Calculations on CaNi2Ga (space group P63/mmc, No. 194) with r2SCAN yield an E above hull of 6 meV per atom, a cohesive energy of 3.93 eV/atom, a density of states at the Fermi level of 0.59 per eV per atom, a bare linear specific-heat coefficient γb of 5.60 mJ/(mol K²) and a density of 5.31 g/cm³.
Calculations on Sc6Bi5Sb (space group C2/m) with r2SCAN+rVV10 yield an E above hull of 7 meV per atom, a cohesive energy of 4.30 eV/atom, a density of states at the Fermi level of 0.15 per eV per atom, a bare linear specific-heat coefficient γb of 4.3 mJ/(mol K²), a density of 7.50 g/cm³ and a spin-orbit-corrected formation energy per atom of -0.888 eV/atom.
Calculations on YPd6Au2 (space group P42/mnm, No. 136) with r2SCAN yield an E above hull of 0.0 meV per atom, a cohesive energy of 4.41 eV/atom, a density of states at the Fermi level of 0.39 per eV per atom, a bare linear specific-heat coefficient γb of 8.28 mJ/(mol K²), a density of 12.54 g/cm³ and a spin-orbit-corrected formation energy per atom of -0.466 eV/atom.
With r2SCAN, we obtain for Ca3NiPd6Pt2 (space group R-3m, No. 166) an E above hull of 108 meV per atom, a cohesive energy of 4.44 eV/atom, a density of states at the Fermi level of 0.64 per eV per atom, a bare linear specific-heat coefficient γb of 18.1 mJ/(mol K²), a density of 9.35 g/cm³ and a spin-orbit-corrected formation energy per atom of -0.524 eV/atom.
Calculations on Ti2Au3Zn (space group P-3m1, No. 164) with r2SCAN yield an E above hull of 67 meV per atom, a cohesive energy of 3.90 eV/atom, a density of states at the Fermi level of 0.57 per eV per atom, a bare linear specific-heat coefficient γb of 7.98 mJ/(mol K²), a density of 12.56 g/cm³ and a spin-orbit-corrected formation energy per atom of -0.407 eV/atom.
With r2SCAN, we obtain for MnZn2 (space group I41/amd) an E above hull of 20 meV per atom, a cohesive energy of 2.14 eV/atom, a density of states at the Fermi level of 0.54 per eV per atom, a bare linear specific-heat coefficient γb of 3.81 mJ/(mol K²) and a density of 7.39 g/cm³.
With r2SCAN, we obtain for Ti2Ni (space group I4/mmm, No. 139) an E above hull of 0.0 meV per atom, a cohesive energy of 4.95 eV/atom, a density of states at the Fermi level of 0.67 per eV per atom, a bare linear specific-heat coefficient γb of 4.71 mJ/(mol K²) and a density of 5.92 g/cm³.
With r2SCAN, we obtain for MnAsS (space group Pmn21) an E above hull of 219 meV per atom, a cohesive energy of 3.55 eV/atom, a density of states at the Fermi level of 0.31 per eV per atom, a bare linear specific-heat coefficient γb of 2.22 mJ/(mol K²) and a density of 4.77 g/cm³.
With r2SCAN, we obtain for YIr3B (space group Pm-3m, No. 221) an E above hull of 39 meV per atom, a cohesive energy of 7.03 eV/atom, a density of states at the Fermi level of 0.47 per eV per atom, a bare linear specific-heat coefficient γb of 5.50 mJ/(mol K²), a density of 15.17 g/cm³ and a spin-orbit-corrected formation energy per atom of -0.656 eV/atom.
With r2SCAN, we obtain for Pd3Pt2Au2 (space group P-1, No. 2) an E above hull of 63 meV per atom, a cohesive energy of 4.37 eV/atom, a density of states at the Fermi level of 1.23 per eV per atom, a bare linear specific-heat coefficient γb of 20.30 mJ/(mol K²), a density of 16.64 g/cm³ and a spin-orbit-corrected formation energy per atom of -0.029 eV/atom.
Calculations on Fe4Ir2GaGe (space group P-4m2) with r2SCAN yield an E above hull of 37 meV per atom, a cohesive energy of 5.16 eV/atom, a density of states at the Fermi level of 0.56 per eV per atom, a bare linear specific-heat coefficient γb of 10.48 mJ/(mol K²), a density of 12.04 g/cm³ and a spin-orbit-corrected formation energy per atom of -0.200 eV/atom.
With r2SCAN, we obtain for Ca2Pd3PtAs4 (space group P-4m2, No. 115) an E above hull of 93 meV per atom, a cohesive energy of 4.13 eV/atom, a density of states at the Fermi level of 0.41 per eV per atom, a bare linear specific-heat coefficient γb of 9.7 mJ/(mol K²), a density of 7.76 g/cm³ and a spin-orbit-corrected formation energy per atom of -0.764 eV/atom.
With r2SCAN, we obtain for Y2FeAl8 (space group P4/mmm, No. 123) an E above hull of 36 meV per atom, a cohesive energy of 4.17 eV/atom, a density of states at the Fermi level of 0.29 per eV per atom, a bare linear specific-heat coefficient γb of 7.6 mJ/(mol K²) and a density of 3.76 g/cm³.
With r2SCAN, we obtain for Ca3Ag3Sb2P (space group P-62m, No. 189) an E above hull of 33 meV per atom, a cohesive energy of 3.39 eV/atom, a density of states at the Fermi level of 0.004 per eV per atom, a bare linear specific-heat coefficient γb of 0.081 mJ/(mol K²), a density of 5.67 g/cm³ and a spin-orbit-corrected formation energy per atom of -0.797 eV/atom.
With r2SCAN, we obtain for LaNiAl3 (space group I4mm) an E above hull of 46 meV per atom, a cohesive energy of 4.44 eV/atom, a density of states at the Fermi level of 0.52 per eV per atom, a bare linear specific-heat coefficient γb of 6.15 mJ/(mol K²) and a density of 4.80 g/cm³.
With r2SCAN, we obtain for LaNi4CuGa2 (space group R-3m) an E above hull of 66 meV per atom, a cohesive energy of 4.35 eV/atom, a density of states at the Fermi level of 0.45 per eV per atom, a bare linear specific-heat coefficient γb of 8.48 mJ/(mol K²) and a density of 8.17 g/cm³.